First-principles data

With r2SCAN+rVV10, we obtain for the SnO2 (110)/Sb (0001) interface an interface spacing of 2.05 Å.

Calculations on the KTaO3 (110)/Hf (0001) interface with r2SCAN+rVV10 yield an interface spacing of 1.17 Å.

With r2SCAN+rVV10, we obtain for the baddeleyite-type HfO2 (111)/Pd (111) interface an interface spacing of 1.76 Å.

Calculations on the Ta-terminated tungsten carbide-type TaN (10−12)/Ta (110) interface with r2SCAN+rVV10 yield an interface spacing of 2.14 Å.

Calculations on the quartz-type SiO2 (0001)/Tl (0001) interface with r2SCAN+rVV10 yield an interface spacing of 3.36 Å.

Calculations on the ZnO (11−20)/Cu (001) interface with r2SCAN+rVV10 yield an interface spacing of 1.91 Å.

With r2SCAN+rVV10, we obtain for Hf(0001) on TiSi(210) (FeB structure) an interface spacing of 2.05 Å.

With r2SCAN+rVV10, we obtain for the NbN (100)–1L-MoTe2 interface an interface distance d of 2.94 Å, a contact work function of 3.13 eV and a VL shift on addition of the two-dimensional layer of 0.801 eV.

Calculations on Pd(001) on BeO(10−10) (wurtzite structure) with r2SCAN+rVV10 yield an interface spacing of 2.25 Å.

Calculations on Pt(111) on In2O3(11−20) (corundum structure) with r2SCAN+rVV10 yield an interface spacing of 1.94 Å.

With r2SCAN+rVV10, we obtain for the Hf-terminated SrHfO3 (101)/Ti (0001) interface an interface spacing of 1.32 Å.

With r2SCAN+rVV10, we obtain for the MgGa2O4 (001)/In (101) interface an interface spacing of 2.77 Å.

With r2SCAN+rVV10, we obtain for the PbF2 (111)/Co (0001) interface an interface spacing of 2.15 Å.

With r2SCAN+rVV10, we obtain for Tl(0001) on MgTiO3(10−14) (ilmenite structure) an interface spacing of 2.23 Å.

Calculations on the ZnO (10−10)/Fe (110) interface with r2SCAN+rVV10 yield an interface spacing of 1.72 Å.

With r2SCAN+rVV10, we obtain for the CaF2 (110)/Ag (001) interface an interface spacing of 2.71 Å.